DFT results

Within r²SCAN+rVV10 with HSE06 band edges, F on Se's site in W2MoSe6 (P-6m2) (site 2g at 0 0 0.08, in the growth that favours it most) (remark: further charges may be stable) is found to have a formation energy (charge 0, Fermi level at VBM) of 1.67 eV and a formation energy (charge -1, Fermi level at VBM) of 3.06 eV.

Te on Ga's site in Ga2GeTe (I-42d) (in the growth that favours it most) was studied in r²SCAN+rVV10 with HSE06 band edges, where its formation energy (charge +2, Fermi level at VBM) equals 2.59 eV, its formation energy (charge +1, Fermi level at VBM) equals 2.29 eV, its formation energy (charge 0, Fermi level at VBM) equals 2.46 eV and its formation energy (charge -1, Fermi level at VBM) equals 3.01 eV.

Within r²SCAN with HSE06 band edges, Dy-site Er in tetragonal DyPS4 (I41/acd) (Wyckoff position 8b at (0, 0.25, 0.12), most favourable chemical potential limit for the defect) (remark: further charges may be stable) is found to have a formation energy (charge 0, Fermi level at VBM) of 0.08 eV.

Se-site F in trigonal MgCdSe2 (P3m1) (1b site at fractional coordinates 1/3, 2/3, 0.11, optimal growth conditions for forming this defect) was studied in r²SCAN+rVV10 with HSE06 band edges (remark: further charges may be stable), where its formation energy (charge +1, Fermi level at VBM) equals 0.26 eV and its formation energy (charge -1, Fermi level at VBM) equals 4.24 eV.

Within r²SCAN+rVV10 with HSE06 band edges, Se-site N in monoclinic HgCd2Se3 (Cc) (under growth conditions most conducive to the defect, on the 4a site at (0.37, 0.25, 0.63)) is found to have a formation energy (charge +1, Fermi level at VBM) of 4.60 eV, a formation energy (charge 0, Fermi level at VBM) of 4.36 eV and a formation energy (charge -1, Fermi level at VBM) of 4.39 eV.

Within r²SCAN+rVV10 with HSE06 band edges, a native Mg interstitial in rhombohedral Mg4TeSe3 (R3m) (at the defect's most favorable μ limit) (remark: further charges may be stable) is found to have a formation energy (charge +2, Fermi level at VBM) of -1.78 eV.

Within r²SCAN with HSE06 band edges, interstitial In in BaIn2O4 (P21/m) (in the growth that favours it most) (remark: further charges may be stable) is found to have a formation energy (charge +3, Fermi level at VBM) of -4.44 eV.

Within r²SCAN+rVV10 with HSE06 band edges, Cu-site Mg in orthorhombic BaYCuTe2Se (Cmcm) (at the defect's most favorable μ limit) is found to have a formation energy (charge +1, Fermi level at VBM) of -0.10 eV and a formation energy (charge 0, Fermi level at VBM) of 1.14 eV.

P-site O in orthorhombic K3Na2SnP3 (Cmce) (Wyckoff position 16g (0.16, 0.22, 0.6), chemical potential limit giving the lowest defect formation energy) was studied in r²SCAN+rVV10 with HSE06 band edges (remark: further charges may be stable), where its formation energy (charge +1, Fermi level at VBM) equals 0.61 eV and its formation energy (charge -1, Fermi level at VBM) equals 3.82 eV.

Within r²SCAN+rVV10 with HSE06 band edges, Te on Se's site in CdZn4Te4Se (Imm2) (in the growth that favours it most) is found to have a formation energy (charge 0, Fermi level at VBM) of -0.03 eV.

O-site S in zircon-type scandium phosphate (I41/amd) (at the defect's most favorable μ limit) was studied in r²SCAN with HSE06 band edges (remark: further charges may be stable), where its formation energy (charge +1, Fermi level at VBM) equals 0.70 eV and its formation energy (charge 0, Fermi level at VBM) equals 2.35 eV.

A Cd-on-Sc antisite in spinel CdSc2Se4 (at the defect's most favorable μ limit) was studied in r²SCAN+rVV10 with HSE06 band edges, where its formation energy (charge 0, Fermi level at VBM) equals 1.36 eV and its formation energy (charge -1, Fermi level at VBM) equals 1.40 eV.